Simulation summary

r2SCAN+U gives MoO₆Zr₂ (space group No. 2) a unit cell volume of 102.2 Å³ and a number of formula units Z of 1.
DFT-PBEsol gives Hg₂MgPbS₄ (space group No. 8) a volume of the conventional unit cell of 422.1 Å³, a number of atoms in the cell of 16 and a volume per atom of 26.38 Å³.
DFT-PBE gives HfNiSb (space group Pnma) a cell volume V of 213.5 Å³, a number of atoms in the cell of 12 and a volume per atom of 17.79 Å³.
DFT-r2SCAN predicts that Ca3MgCu (space group P21/m) has a volume of the conventional unit cell of 312.2 Å³, a number of formula units Z of 2 and a volume per atom of 31.22 Å³.
r2SCAN+D4 predicts that F₅S₃Sb (space group No. 1) has a unit cell volume (9 atoms) of 168.5 Å³.
MS2 predicts that ZnTe (space group R3m) has a volume of the unit cell (hexagonal axes, 18 atoms) of 503.3 Å³.
r2SCAN+rVV10 predicts that AgF₆Ti (space group No. 83) has a unit-cell volume (Z = 1) of 124.8 Å³.
PET-MAD-S 1.6 (machine-learned potential) predicts that C₂Ge₂Si₃Zr (space group No. 156) has a unit cell volume of 120.2 Å³ and a number of atoms in the cell of 8.
DFT-PBEsol predicts that ordered PbS₀.₂₅Se₀.₇₅ (space group No. 123) has a unit cell volume of 222.2 Å³ and a number of atoms in the cell of 8.
DFT-r2SCAN predicts that As₂HgNa₂Zn (space group No. 115) has a cell volume V of 132.4 Å³ and a number of formula units Z of 1.
DFT (LDA) gives AlBTi₂Zr (space group No. 123) a unit cell volume of 80.77 Å³, a number of atoms in the cell of 5 and a volume per atom of 16.15 Å³.
AM05 predicts that WZn7 (space group Fm-3m) has a unit cell volume (32 atoms) of 440.3 Å³ and a volume per atom of 13.76 Å³.
r2SCAN+U predicts that CuLiO₂ (space group No. 141) has a unit-cell volume of 291.8 Å³ and a number of atoms in the cell of 32.
DFT-r2SCAN gives Al₅As₅InSb (space group No. 6) a unit cell volume of 297.2 Å³, a number of formula units Z of 1 and a volume per atom of 24.76 Å³.
r2SCAN+rVV10 predicts that Be₃F₂O₂ (space group No. 26) has a volume of the conventional unit cell (14 atoms) of 111.6 Å³.
DFT-PBEsol predicts that SrPtPdO6 (space group P312) has a conventional cell volume (Z = 1) of 124.0 Å³ and a volume per atom of 13.78 Å³.